{"compound": "La3In5O12", "space_group": "Ia-3d", "method": "r2SCAN", "volume of the unit cell (Z = 8) [Å³]": 2389}
{"compound": "Nb2S5", "space_group": "Pnma", "method": "MACE-MPA-0 (machine-learned potential)", "volume of the unit cell [Å³]": 682.5, "number of formula units Z": 4}
{"compound": "Mn3ZnTe4", "space_group": "P-43m", "method": "PBEsol", "volume of the unit cell (Z = 1) [Å³]": 237.8, "volume per atom [Å³]": 29.72}
{"compound": "Li3Pr4InMo8O32", "space_group": "C2", "method": "r²SCANh", "volume of the unit cell [Å³]": 1227, "number of atoms in the cell": 96}
{"compound": "Ru2Ni", "space_group": "Fm-3m", "method": "MACE-MPA-0 (machine-learned potential)", "volume of the unit cell (Z = 4) [Å³]": 177.1}
{"compound": "ZrPtSi", "space_group": "Pnma", "method": "r2SCAN", "volume of the unit cell (12 atoms) [Å³]": 196.2, "volume per atom [Å³]": 16.35}
{"compound": "HfZrRu2", "space_group": "Fm-3m", "method": "r2SCAN", "volume of the unit cell [Å³]": 272.8, "number of atoms in the cell": 16}
{"compound": "Pb3ZrHf2O9", "space_group": "P4/mmm", "method": "rSCAN", "volume of the unit cell [Å³]": 209.8, "number of formula units Z": 1}
{"compound": "K2MnPdBr6", "space_group": "P21/c", "method": "r²SCAN+U+rVV10", "volume of the unit cell [Å³]": 562.0, "number of atoms in the cell": 20}
{"compound": "Pb2SnSSe2", "space_group": "Imm2", "method": "rev-vdW-DF2", "volume of the unit cell (12 atoms) [Å³]": 347.8}
{"compound": "Sr2WMoO6", "space_group": "Fm-3m", "method": "PBEsol", "remark": "doubtful", "volume of the unit cell [Å³]": 496.9, "number of formula units Z": 4}
{"compound": "In4PSb3", "space_group": "P3m1", "method": "PET-OMAD-S (machine-learned potential)", "volume of the unit cell [Å³]": 257.3, "number of formula units Z": 1}
{"compound": "KCu2NbS4", "space_group": "Ama2", "method": "r2SCAN", "volume of the unit cell [Å³]": 755.2, "number of atoms in the cell": 32}
{"compound": "HfS2", "space_group": "P63/mmc", "method": "r²SCAN+rVV10", "volume of the unit cell (Z = 2) [Å³]": 133.3, "volume per atom [Å³]": 22.21}
{"compound": "YPd4Ag", "space_group": "F-43m", "method": "optB86b-vdW", "volume of the unit cell (Z = 4) [Å³]": 416.6}
{"compound": "Sc5Hf6N12", "space_group": "Cmcm", "method": "r2SCAN", "volume of the unit cell [Å³]": 1073, "number of formula units Z": 4, "volume per atom [Å³]": 11.66}
{"compound": "ordered In0.5Ga0.5Sb0.5As0.5", "space_group": "P3m1", "method": "PET-MAD-S 1.6 (machine-learned potential)", "volume of the unit cell [Å³]": 115.3, "number of atoms in the cell": 4}
{"compound": "GaN", "space_group": "P42/mnm", "method": "r2SCAN", "volume of the unit cell [Å³]": 95.15, "number of formula units Z": 4}
{"compound": "CaIrGa", "space_group": "Pnma", "method": "r2SCAN", "volume of the unit cell [Å³]": 230.2, "number of atoms in the cell": 12, "volume per atom [Å³]": 19.18}
{"compound": "LaY3Si4", "space_group": "Amm2", "method": "r2SCAN", "volume of the unit cell [Å³]": 364.5, "number of atoms in the cell": 16, "volume per atom [Å³]": 22.78}
{"compound": "ZrHf2C3", "space_group": "C2/m", "method": "r2SCAN", "volume of the unit cell (12 atoms) [Å³]": 152.2}
{"compound": "CdWN2", "space_group": "P63mc", "method": "PET-OMat-S (machine-learned potential)", "volume of the unit cell (8 atoms) [Å³]": 98.11}
{"compound": "Cu2Al3", "space_group": "P-3m1", "method": "PET-OMat-S (machine-learned potential)", "volume of the unit cell [Å³]": 74.38, "number of formula units Z": 1}
{"compound": "CoAl6Ge2", "space_group": "P-6", "method": "r2SCAN", "volume of the unit cell [Å³]": 146.6, "number of atoms in the cell": 9}
{"compound": "Ir2Zn", "space_group": "P-3m1", "method": "r2SCAN", "volume of the unit cell [Å³]": 41.91, "number of formula units Z": 1}
{"compound": "TaRhAl5", "space_group": "P4/mmm", "method": "LDA", "volume of the unit cell (7 atoms) [Å³]": 109.1}
{"compound": "Y2Sc4InGaC2", "space_group": "I4/mmm", "method": "vdW-DF2", "volume of the unit cell [Å³]": 419.5, "number of formula units Z": 2, "volume per atom [Å³]": 20.98}
{"compound": "ordered AlAs0.5P0.5", "space_group": "P-4m2", "method": "PBE", "volume of the unit cell (4 atoms) [Å³]": 88.59}
{"compound": "ε-FeSi", "space_group": "P213", "method": "r²SCAN+rVV10", "volume of the unit cell (Z = 4) [Å³]": 87.20}
{"compound": "AlIn3NSb3", "space_group": "R3m", "method": "PET-OMat-S+D3(BJ) (machine-learned potential)", "volume of the unit cell (hexagonal axes) [Å³]": 655.5, "number of atoms in the cell": 24}
{"compound": "GaTeI", "space_group": "P21/c", "method": "r²SCAN+rVV10", "volume of the unit cell [Å³]": 420.7, "number of atoms in the cell": 12}
{"compound": "NbBO4", "space_group": "I41/amd", "method": "PBEsol", "volume of the unit cell [Å³]": 211.9, "number of formula units Z": 4}